Formula  Space group  System  Method  Remark  Result
ThPd3Be2  P6/mmm  -  r2SCAN  the magnetic order is undecided  site magnetic moment (max.) 0.16 Bohr magnetons; magnetization 0.05 T; absolute DOS spin polarization at E_F 15 %
monoclinic U4Ni11Ga20  C2/m  -  r2SCAN  -  per-atom electron population of the occupied U(6d) states 3.1; occupied U 6d band centre relative to E_F -3.34 eV; per-atom electron population of the occupied U(5f) states 3.0; occupied U 5f band centre relative to E_F -0.67 eV; per-atom electron population of the occupied Ni(3d) states 8.8; occupied Ni 3d band centre relative to E_F -2.10 eV
tetragonal copper zinc tin sulfide  I-42m  +2.25% uniaxial strain along [110], other dimensions held  r2SCAN  -  strain energy E_s 3.803 meV/atom; stress along the uniaxial loading direction (positive for tension) 2.832 GPa
monoclinic PdSe2Cl6  C2/c  -  r2SCAN+rVV10  -  m_e* along c 0.52 m0; electron effective mass perpendicular to the bc plane 1.9 m0; conduction-band effective mass along b 43 m0
hexagonal Nb2Se3  P-62c  -  r2SCAN+rVV10  -  sliding energy barrier 0.28 meV Å⁻²; sliding energy barrier (higher value if there are two interlayer gaps) 0.28 meV Å⁻²
orthorhombic Nb5Te  Cmmm  -  r2SCAN  -  principal component of the electric field gradient at the tellurium site -12.1 ×10²¹ V/m²; EFG asymmetry (Te) 0.31
DyAlO3  Pnma  (010) surface, against: CdTe  r2SCAN+rVV10  about 0.4 eV less on a face of like energy; 4f levels left out  semilocal ionisation potential IP = E_vac − E_V 7.20 eV; surface χ (semilocal DFT) 0.84 eV
CsRb2AsS4  I-42m  -  HSE06  -  calculated band-gap energy 3.27 eV
Ca4MnHgO6  C2/m  -  LDA  -  formation energy from the elements -2.67 eV atom⁻¹
Sr3Ni2Ge4  C2/m  -  r2SCAN  -  elastic modulus c11 97.5 GPa; elastic modulus c12 38.9 GPa; elastic modulus c13 41.8 GPa; elastic modulus c22 125 GPa; elastic modulus c23 45.0 GPa; elastic modulus c33 108 GPa
hexagonal Ti2GeN(10-10) slab  P6_3/mmc  terminated by Ge (out of Ti2Ge) over 2 Ti (out of Ti2Ge) and 2 N  r2SCAN  -  direction-averaged surface stress (tensile positive) 2.7 N/m
CaAg4Cl6  Cm  -  r2SCAN+rVV10  -  ΔE(VB1–VB2) 0.04 eV